Calculated properties

Zr2TiInO (P4/mmm); DFT-r2SCAN; electric field gradient (EFG) Vzz at zirconium nuclei: -1.30 ×10²¹ V/m²; (Vxx − Vyy)/Vzz at the Zr site: 0.01; magnitude of the Zr quadrupole coupling constant: 5.55 MHz; highest nuclear quadrupole resonance frequency of zirconium: 1.67 MHz; electric field gradient (EFG) Vzz at titanium nuclei: -4.15 ×10²¹ V/m²; (Vxx − Vyy)/Vzz at the Ti site: 0.00
C4H14Li2O12P4 (C2/c); r²SCAN+rVV10; electric field gradient (EFG) Vzz at lithium nuclei: 0.11 ×10²¹ V/m²; (Vxx − Vyy)/Vzz at the Li site: 0.15; magnitude of the Li quadrupole coupling constant: 0.107 MHz; highest nuclear quadrupole resonance frequency of lithium: 0.054 MHz; electric field gradient (EFG) Vzz at carbon nuclei: 0.99 ×10²¹ V/m²; (Vxx − Vyy)/Vzz at the C site: 0.47
Y8MnIn3 (P63mc); DFT-r2SCAN; electric field gradient (EFG) Vzz at manganese nuclei: 2.69 ×10²¹ V/m²; (Vxx − Vyy)/Vzz at the Mn site: 0.00; magnitude of the Mn quadrupole coupling constant: 21.4 MHz; highest nuclear quadrupole resonance frequency of manganese: 6.43 MHz; electric field gradient (EFG) Vzz at indium nuclei: 3.94 ×10²¹ V/m²; (Vxx − Vyy)/Vzz at the In site: 0.33
KNiPS4 (P42/mnm); r²SCAN+rVV10; electric field gradient (EFG) Vzz at potassium nuclei: -0.52 ×10²¹ V/m²; (Vxx − Vyy)/Vzz at the K site: 0.00; magnitude of the K quadrupole coupling constant: 0.755 MHz; highest nuclear quadrupole resonance frequency of potassium: 0.378 MHz; electric field gradient (EFG) Vzz at phosphorus nuclei: -0.67 ×10²¹ V/m²; (Vxx − Vyy)/Vzz at the P site: 0.83
MoZn2 (Fd-3m); DFT-r2SCAN; electric field gradient (EFG) Vzz at molybdenum nuclei: 0.00 ×10²¹ V/m²; electric field gradient (EFG) Vzz at zinc nuclei: 0.39 ×10²¹ V/m²; (Vxx − Vyy)/Vzz at the Zn site: 0.00; magnitude of the Zn quadrupole coupling constant: 1.16 MHz; highest nuclear quadrupole resonance frequency of zinc: 0.347 MHz
Ti5WRh4 (P4/mmm); DFT-r2SCAN; electric field gradient (EFG) Vzz at tungsten nuclei: 27.7 ×10²¹ V/m²; (Vxx − Vyy)/Vzz at the W site: 0.00
HgCdGeO4 (Cmcm); DFT-r2SCAN; electric field gradient (EFG) Vzz at cadmium nuclei: 3.98 ×10²¹ V/m²; (Vxx − Vyy)/Vzz at the Cd site: 0.17; electric field gradient (EFG) Vzz at germanium nuclei: 2.06 ×10²¹ V/m²; magnitude of the Ge quadrupole coupling constant: 9.74 MHz; highest nuclear quadrupole resonance frequency of germanium: 1.62 MHz
Sc3Pd (Immm); DFT-r2SCAN; electric field gradient (EFG) Vzz at palladium nuclei: -10.6 ×10²¹ V/m²; (Vxx − Vyy)/Vzz at the Pd site: 0.03; magnitude of the Pd quadrupole coupling constant: 169 MHz; highest nuclear quadrupole resonance frequency of palladium: 50.6 MHz
Co7Ni2Ir (C2/m); DFT-r2SCAN; electric field gradient (EFG) Vzz at nickel nuclei: -1.12 ×10²¹ V/m²; magnitude of the Ni quadrupole coupling constant: 4.37 MHz; highest nuclear quadrupole resonance frequency of nickel: 2.19 MHz
CsYCoS3 (Cmcm); r²SCAN+rVV10; electric field gradient (EFG) Vzz at cobalt nuclei: -2.24 ×10²¹ V/m²; (Vxx − Vyy)/Vzz at the Co site: 0.99; magnitude of the Co quadrupole coupling constant: 22.8 MHz; highest nuclear quadrupole resonance frequency of cobalt: 4.36 MHz
MgAg4Au5 (P4/mmm); DFT-r2SCAN; electric field gradient (EFG) Vzz at magnesium nuclei: 0.14 ×10²¹ V/m²; (Vxx − Vyy)/Vzz at the Mg site: 0.00; magnitude of the Mg quadrupole coupling constant: 0.690 MHz; highest nuclear quadrupole resonance frequency of magnesium: 0.207 MHz
YMg2Au2 (P21/m); DFT-r2SCAN; electric field gradient (EFG) Vzz at yttrium nuclei: 3.06 ×10²¹ V/m²; (Vxx − Vyy)/Vzz at the Y site: 0.51
Pd8GaGe2 (C2/m); DFT-r2SCAN; electric field gradient (EFG) Vzz at gallium nuclei: 3.96 ×10²¹ V/m²; (Vxx − Vyy)/Vzz at the Ga site: 0.53; magnitude of the Ga quadrupole coupling constant: 16.4 MHz; highest nuclear quadrupole resonance frequency of gallium: 8.56 MHz; electric field gradient (EFG) Vzz at germanium nuclei: -2.27 ×10²¹ V/m²; (Vxx − Vyy)/Vzz at the Ge site: 0.54
YMo2Si2C (P4/mmm); DFT-r2SCAN; electric field gradient (EFG) Vzz at yttrium nuclei: -7.76 ×10²¹ V/m²; (Vxx − Vyy)/Vzz at the Y site: 0.00; electric field gradient (EFG) Vzz at molybdenum nuclei: 17.8 ×10²¹ V/m²; (Vxx − Vyy)/Vzz at the Mo site: 0.49; magnitude of the Mo quadrupole coupling constant: 9.46 MHz; highest nuclear quadrupole resonance frequency of molybdenum: 2.72 MHz
Sc6CO3N2 (C2/m); DFT-r2SCAN; electric field gradient (EFG) Vzz at carbon nuclei: 0.19 ×10²¹ V/m²; (Vxx − Vyy)/Vzz at the C site: 0.02; electric field gradient (EFG) Vzz at nitrogen nuclei: 0.63 ×10²¹ V/m²; (Vxx − Vyy)/Vzz at the N site: 0.01; magnitude of the N quadrupole coupling constant: 0.310 MHz; highest nuclear quadrupole resonance frequency of nitrogen: 0.233 MHz
Pd8Cu2Ag (C2/m); DFT-r2SCAN; electric field gradient (EFG) Vzz at copper nuclei: -0.61 ×10²¹ V/m²; (Vxx − Vyy)/Vzz at the Cu site: 0.65; magnitude of the Cu quadrupole coupling constant: 3.22 MHz; highest nuclear quadrupole resonance frequency of copper: 1.72 MHz; electric field gradient (EFG) Vzz at silver nuclei: -0.90 ×10²¹ V/m²; (Vxx − Vyy)/Vzz at the Ag site: 0.39
Pd6AgAu2 (C2/m); DFT-r2SCAN; electric field gradient (EFG) Vzz at silver nuclei: 0.16 ×10²¹ V/m²
MgHfZr2N4 (P2/m); DFT-r2SCAN; electric field gradient (EFG) Vzz at magnesium nuclei: -0.11 ×10²¹ V/m²; (Vxx − Vyy)/Vzz at the Mg site: 0.43; magnitude of the Mg quadrupole coupling constant: 0.529 MHz; highest nuclear quadrupole resonance frequency of magnesium: 0.153 MHz; electric field gradient (EFG) Vzz at hafnium nuclei: 2.16 ×10²¹ V/m²; (Vxx − Vyy)/Vzz at the Hf site: 0.54
Cs2NbI4Br2 (I4/mmm); r²SCAN+rVV10; electric field gradient (EFG) Vzz at bromine nuclei: 12.8 ×10²¹ V/m²; (Vxx − Vyy)/Vzz at the Br site: 0.00; magnitude of the Br quadrupole coupling constant: 95.5 MHz; highest nuclear quadrupole resonance frequency of bromine: 47.7 MHz
Zr2Co3Ge (P63/mmc); DFT-r2SCAN; electric field gradient (EFG) Vzz at zirconium nuclei: 2.69 ×10²¹ V/m²; (Vxx − Vyy)/Vzz at the Zr site: 0.08; magnitude of the Zr quadrupole coupling constant: 11.4 MHz; highest nuclear quadrupole resonance frequency of zirconium: 3.43 MHz; electric field gradient (EFG) Vzz at cobalt nuclei: 1.81 ×10²¹ V/m²; (Vxx − Vyy)/Vzz at the Co site: 0.48
AuSnTe4 (P2/m); r²SCAN+rVV10; electric field gradient (EFG) Vzz at tin nuclei: 2.84 ×10²¹ V/m²; (Vxx − Vyy)/Vzz at the Sn site: 0.96
SrZn4 (Cmcm); DFT-r2SCAN; electric field gradient (EFG) Vzz at strontium nuclei: 0.95 ×10²¹ V/m²; (Vxx − Vyy)/Vzz at the Sr site: 0.90; magnitude of the Sr quadrupole coupling constant: 7.04 MHz; highest nuclear quadrupole resonance frequency of strontium: 1.09 MHz
Ra2Ni(OH)6 (P21/c); r²SCAN+U; electric field gradient (EFG) Vzz at radium nuclei: -11.0 ×10²¹ V/m²; (Vxx − Vyy)/Vzz at the Ra site: 0.69; electric field gradient (EFG) Vzz at nickel nuclei: -1.99 ×10²¹ V/m²; (Vxx − Vyy)/Vzz at the Ni site: 0.76; magnitude of the Ni quadrupole coupling constant: 7.78 MHz; highest nuclear quadrupole resonance frequency of nickel: 4.25 MHz
Li2PuF8 (I4/mmm); r²SCAN+U; electric field gradient (EFG) Vzz at lithium nuclei: 0.013 ×10²¹ V/m²; (Vxx − Vyy)/Vzz at the Li site: 0.75; magnitude of the Li quadrupole coupling constant: 0.012 MHz; highest nuclear quadrupole resonance frequency of lithium: 0.007 MHz; electric field gradient (EFG) Vzz at fluorine nuclei: 10.9 ×10²¹ V/m²; (Vxx − Vyy)/Vzz at the F site: 0.20